crystal; case; functional; remark; highest stable q [e]
wurtzite gallium nitride; As atom occupying a N lattice site paired with a Be atom occupying a Ga lattice site; HSE06; "As_N–Be_Ga(+4) can rearrange into a lower defect; As_N–Be_Ga(+4) has rearranged away from the named sites; As_N–Be_Ga(+4) may not be converged; As_N–Be_Ga can rearrange into a lower defect; shallow levels aren't counted"; 4